Simulation summary

| Crystal | Symmetry | Theory | Result |
|---|---|---|---|
| In₃GaP₃Bi | Pmm2 | GGA-PBEsol | conventional cell volume (8 atoms) 211.8 Å³; volume per atom 26.47 Å³ |
| NaTi₄O₈ | P1̄ | r2SCAN+U | conventional cell volume (Z = 4) 588.6 Å³; volume per atom 11.32 Å³ |
| In2S3 | Cc | GGA-PBEsol | conventional cell volume (20 atoms) 509.1 Å³ |
| Rb₂TlAgS₂ | C2 | r²SCAN | conventional cell volume (Z = 4) 818.9 Å³ |
| Sr₂Y₂LiAgSe₆ | Amm2 | MACE-MPA-0 (machine-learned potential) | conventional cell volume 618.3 Å³; number of formula units Z 2 |
| Sm₂Co₂Cl | R3̄m | r²SCAN | conventional cell volume (hexagonal axes, Z = 3) 325.2 Å³ |
| Pb₄SnSeTe₄ | I4/mmm | r²SCAN | conventional cell volume 670.2 Å³; number of atoms in the cell 20 |
| anti-CdI2-type dititanium oxide | - | CHGNet 0.3.0 (machine-learned potential) | conventional cell volume 37.47 Å³; number of atoms in the cell 3 |
| Ti₃RhC₂ | P6₃/mmc | r²SCAN | conventional cell volume (Z = 2) 142.2 Å³ |
| ScGa | Pm-3m | r²SCAN | conventional cell volume (Z = 1) 37.26 Å³ |
| Cs₃BiCl₆ (cesium hexachlorobismuthate(III)) | Fm3̄m | GGA-PBEsol | conventional cell volume (40 atoms) 1622 Å³ |
| NpSnF₆ | Fm3̄m | r2SCAN+U | conventional cell volume (32 atoms) 758.1 Å³ |
| BeCd₂Zn₂Se₅ | Imm2 | r²SCAN | conventional cell volume 475.9 Å³; number of formula units Z 2 |
| K₂TaNbO₆ | I4mm | WC | conventional cell volume 254.5 Å³; number of formula units Z 2 |
| Ru₃Ge | P6₃/mmc | GGA-PBEsol | conventional cell volume 108.6 Å³; number of formula units Z 2 |
| CeNiAlGa3 | Cmcm | GGA-PBEsol | conventional cell volume (24 atoms) 405.8 Å³; volume per atom 16.91 Å³ |